Calculated properties

| compound | symmetry | method | effective mass of electrons [m_e] |
|---|---|---|---|
| monoclinic BaCa2PbCl8 | #10 | r2SCAN+rVV10 | 1.40 |